| compound | symmetry | system | functional | result |
|---|---|---|---|---|
| LaZnPO | P4/nmm, #129 | antisite O on the P sublattice (OP), at the chemical potential limit most favorable to the defect | r²SCAN with HSE06 band edges | formation energy with the Fermi level at midgap 1.74 eV |
| C4H8Br4STe | P-1, #2 | - | r²SCAN+rVV10 | n(S 3p) per atom summed over filled states 4.1; n(Br 4p) per atom summed over filled states 5.3; Br 4p-band center vs. VBM (occupied states) -1.87 eV |
| TaTiMoPd | P4mm | - | PBEsol+DMFT | largest paramagnetic-state d-shell local moment at long times 0.097 μB; largest instantaneous d-electron local moment 1.699 μB; quasiparticle mass enhancement factor m*/mb 1.082 |
| strontium platinum gallium germanide Sr2Pt3GaGe4 | P-4m2, #115 | - | r2SCAN | cell volume per atom 20 Å^3/atom |